HSE06 predicts that Zr3ZnN in Pm-3m has an average volume per atom of 17.3 Å^3/atom.
r2SCAN gives β-ErLiO2 (remark: without LO-TO splitting) an ω_max(Γ) of 656 cm^-1.
r2SCAN+rVV10 predicts that Co4Nb3B7 in Cmcm, orthorhombic has a mass per unit volume of 7.65 g/cm^3, a signed distance to the hull of all other phases (positive above) of 6 meV atom⁻¹, an atomisation energy per atom of 6.58 eV/atom and a DOS at EF of 0.37 per eV per atom.
r2SCAN predicts that Y3Au2Si3 in Cmcm has an average Bader volume of Y of 16.0 Å3, an average Bader volume of Au of 25.0 Å3 and an average Bader volume of Si of 21.2 Å3.
HSE06 predicts that ZnHg2F8 in P-1, triclinic has a calculated monolayer bandgap Eg of 1.99 eV.
r2SCAN predicts that AgMo2Hf3 in P4/mmm, tetragonal has a spectral width of the indefinite-permittivity range of 0.00 eV and an average interband contribution to Im(ε) in the 800–2500 nm range of 48.
r2SCAN gives Zr5Hf4Mg in P4/mmm, tetragonal an unscreened plasma energy of the conduction electrons of 4.25 eV, a minimum unscreened plasma energy over polarizations of 2.82 eV, a lowest bulk plasmon energy of 16.35 eV, a Q_LSP (−ε′/ε″) at 633 nm of 0.30, a percentage of solar radiation absorbed by an opaque slab of 38 % and a visible transmittance T_vis at a film thickness of 10 nm of 25 %.
r2SCAN gives Tb2O3 in Ia-3, cubic a first-neighbor distance r(Tb–O) of 2.27 Å.
PBEsol predicts that ZrAg3Y3Te8 in R-3m, rhombohedral has a GH of 14.89 GPa, a polycrystalline Young's modulus (Hill) of 40.55 GPa, an elastic modulus C11 of 82.07 GPa, an elastic modulus C12 of 30.85 GPa, an elastic modulus C13 of 37.16 GPa and an elastic modulus C33 of 65.50 GPa.
r2SCAN predicts that PtPdRhFe in I-4m2, tetragonal has a first-neighbor distance r(Fe–Rh) of 2.71 Å and a first-neighbor distance r(Pd–Pt) of 2.71 Å.
PBEsol gives AlPdTiLi in F-43m, cubic a static relative permittivity of 32.2.
r2SCAN gives Mn6VTi5 in Immm, orthorhombic a C44 of 52.3 GPa, a C55 of 73.1 GPa and a C66 of 50.0 GPa.